Computed values

formula, space group, functional, result, experiment
Ga4SnS7, Pmn21, r2SCAN meta-GGA, energy above the hull (EAH) 11 meV per atom; energy of cohesion 3.71 eV per atom; calculated density 3.62 g/cm3; formation energy per atom including spin-orbit coupling -0.763 eV per atom, "Ga4SnS7 (monoclinic, Pc): density 3.757 g/cm³ (calculated from X-ray cell)"
Na8Ga2O7, P21/c, r2SCAN meta-GGA, energy above the hull (EAH) 0.0 meV per atom; energy of cohesion 3.77 eV per atom; calculated density 3.24 g/cm3, -
CsZrF5, P4/mmm, r2SCAN meta-GGA, energy above the hull (EAH) 68 meV per atom; energy of cohesion 5.32 eV per atom; calculated density 3.47 g/cm3, -
RbFeIrO6, C2, r2SCAN+U, energy above the hull (EAH) 100 meV per atom; calculated density 4.99 g/cm3; formation energy per atom including spin-orbit coupling -1.112 eV per atom, -
MnOF2, P21/c, r2SCAN+U, energy above the hull (EAH) 124 meV per atom; calculated density 3.44 g/cm3, -
RaMoO4, I41/a, r2SCAN meta-GGA, energy above the hull (EAH) 0.0 meV per atom; energy of cohesion 5.79 eV per atom; calculated density 5.97 g/cm3; formation energy per atom including spin-orbit coupling -2.710 eV per atom, -
Ag2CO3 (silver carbonate), C2/c, r2SCAN+rVV10, energy above the hull (EAH) 27 meV per atom; energy of cohesion 4.61 eV per atom; calculated density 6.19 g/cm3, "Ag2CO3 (monoclinic, P21/m): density 6.077 g/cm³ (293 K)"
Sr3NiRhO6, R-3c, r2SCAN+U, energy above the hull (EAH) 3 meV per atom; calculated density 5.89 g/cm3, -